Q: What does anisotropic Eliashberg theory in r2SCAN give for tetragonal Y₂ON [I4₁/amd, #141]?
A: The superconducting transition temperature from anisotropic Eliashberg theory with the r2SCAN functional is 1.0 K.

Task: estimate the anisotropic Eliashberg theory in r2SCAN result for PtZnGe [F-43m].
Answer: superconducting transition temperature from anisotropic Eliashberg theory with the r2SCAN functional 4.5 K